Simulation summary

Ni2SrGe2 (I4/mmm); r2SCAN+SOC; volume: 17.8 Å³ per atom
Cr4AcSe8 (R-3m); r2SCAN+rVV10; volume: 25.1 Å³ per atom
TiCs4O4 (P-421c); r2SCAN+U; volume: 25.8 Å³ per atom
AlTc2Zr3 (P4/mmm); DFT (r2SCAN); volume: 18.2 Å³ per atom